DFT results

dysprosium disulfide [P4/nmm, tetragonal]
functional: r2SCAN meta-GGA
transparency bandwidth above the lowest plasmon energy: 0.00 eV
width of the hyperbolic energy window: 1.98 eV
metric chroma (C*): 45
perceptual lightness L*: 72
a* value: 7
yellowness (b*): 45

Cs₂LiInBi₂ [Ibam, orthorhombic]
functional: DFT (PBE)
net magnetization: 0.0 Bohr magnetons per atom

KZn₂Si₂ [I4/mmm, tetragonal]
functional: DFT (PBE)
net magnetization: 0.0 Bohr magnetons per atom

K2BaOsO6 [Pc]
functional: DFT (PBE)
density ρ: 4.94 g cm⁻³
E_coh: 4.76 eV/atom

BaTl₆Bi [Fm-3m, cubic]
functional: r2SCAN+rVV10
solar-weighted absorptance of a planar surface: 25 %
plasmonic figure of merit −ε′/ε″ at 532 nm: 0.90
532 nm reflectivity: 71 %
daylight transmittance at a film thickness of 10 nm: 20 %
reflectance contrast between polarisations at 532 nm: 0 points

cobalt manganite [I4₁/amd, tetragonal]
functional: r2SCAN+U
density ρ: 5.07 g cm⁻³
formation energy with respect to competing phases: -29 meV atom⁻¹

TlAgO₂F₂ [P-1, triclinic]
functional: r2SCAN meta-GGA
density ρ: 7.50 g cm⁻³
formation energy with respect to competing phases: 160 meV atom⁻¹
E_coh: 3.00 eV/atom

Rb₂MgCrCl₆ [P4/mmm, tetragonal]
functional: r2SCAN+U+rVV10
atomic volume: 25 A^3/atom